{"formula": "Ca3SbBO3", "sg": "P63/mmc", "case": "Ca vacancy, site 4f at 1/3 2/3 0.61", "xc": "HSE06", "remark": "further charges may be stable", "trap level E_t − E_v (-2/-1) [eV]": 0.71, "trap depth E_c − E_t (-2/-1) [eV]": 2.19}
{"formula": "SrLaSbTe", "sg": "R3m", "case": "tellurium vacancy", "xc": "r²SCAN+rVV10 with HSE06 band edges", "remark": "further charges may be stable", "zero-phonon energy for electron capture at a centre of charge +2 [eV]": 0.47, "Franck–Condon shift for electron capture at charge +2 [eV]": 0.23, "mean energy of the phonons coupled to electron capture by a center of charge +2 [meV]": 13, "lower bound on the Huang–Rhys factor S for electron capture in charge state +2": 18.4, "classical electron capture barrier for charge state +2 [eV]": 0.06}
{"formula": "Pnma SrY2O4(001) on P42/mnm MgSb2O6(001)", "xc": "r²SCAN+rVV10", "work per unit area to separate the interface into two free surfaces [J/m2]": 2.32, "shortest interatomic distance across the interface [angstrom]": 2.00, "interface dipole (ID) [eV]": -1.33}
{"formula": "ordered In0.875Ga0.125P", "sg": "F-43m", "case": "gallium vacancy, in the growth that favours it most", "xc": "r²SCAN+rVV10 with HSE06 band edges", "remark": "further charges may be stable", "formation energy at the VBM for charge state +1 [eV]": 1.59, "formation energy at the VBM for charge state 0 [eV]": 2.83, "formation energy at the VBM for charge state -1 [eV]": 3.96, "formation energy at the VBM for charge state -2 [eV]": 4.98, "formation energy at the VBM for charge state -3 [eV]": 5.67}
{"formula": "CuHf", "sg": "Pm-3m", "xc": "MACE-MPA-0 (machine-learned potential)", "speed of sound (longitudinal, polycrystalline) [km/s]": 3.908, "transverse sound velocity v_t of the polycrystalline aggregate [km/s]": 1.965, "θ_D^el [K]": 255.8}
{"formula": "ordered Cs0.4Na0.6I", "sg": "C2/m", "xc": "r²SCAN+rVV10", "zz component of the Cs electric-field-gradient tensor in its principal axis system [×10²¹ V/m²]": -1.71, "electric field gradient asymmetry η at the cesium nucleus": 0.06, "absolute value of eQV_zz/h at the cesium nucleus [MHz]": 0.142, "highest ν_NQR(Cs) [MHz]": 0.030}
{"formula": "YIr2Si2", "sg": "I4/mmm", "xc": "r2SCAN", "bare plasma frequency ω_pl [eV]": 4.47, "rms electron group velocity at E_F [×10⁵ m/s]": 5.77, "ρ_0λ product [×10⁻¹⁶ Ω m²]": 16.8, "lowest free-carrier plasma energy [eV]": 3.86, "largest intraband plasma frequency [eV]": 5.48, "electrical resistivity times electron mean free path (ρ·λ) for transport along the best axis [×10⁻¹⁶ Ω m²]": 12.0}
{"formula": "HfMnAu4", "sg": "P4/mmm", "xc": "r2SCAN", "Re ε_r at 633 nm wavelength": 4.0, "imaginary part of the dielectric constant at a wavelength of 633 nm": 17}